Calculated properties

When HfMg3O5 [P-1, no. 2] is calculated with r²SCAN, the ΔEf is -3.21 eV per atom. We ran r²SCAN on LiMgPdSn-type GaCoFeCr and found that its real part ε1 of the complex permittivity for 633 nm light is 1.1 and its absorptive part ε2 of the complex permittivity for 633 nm light is 35. When hexagonal lanthanum(III) oxide [P-3m1, no. 164] (+1% [11-20] uniaxial strain) is calculated with WC (remark: doubtful), the directional harmonic mean hole mass ⟨1/mh*⟩⁻¹ is 1.523 m_e. When AgSe2 [Pa-3, no. 205] is calculated with r²SCAN, the L* is 52, the a* is -8, the CIELAB b* is -10 and the C* (CIELAB color) is 13. We ran r²SCAN on the (110) face of Rh7Mg4P6 [Im-3m, no. 229] (a half-occupied layer of Rh termination above 2 P) and found that its work function Φ is 4.57 eV. We ran r²SCAN on Ag2GaAlSe4 [I-4] and found that its dimensionless Fröhlich hole–LO-phonon coupling strength is 0.68 and its Fröhlich coupling constant αe is 0.33. When PdNdAs [P63/mmc, no. 194] is calculated with r²SCAN, the real part ε1 of the complex permittivity for 633 nm light is 7.3 and the absorptive part ε2 of the complex permittivity for 633 nm light is 21. When ZnAuMn4N2 [Amm2, no. 38] is calculated with r²SCAN, the 2p-projected electron count per N site in the occupied bands is 4.4 and the centroid of the occupied N 2p PDOS (EF = 0) is -5.40 eV.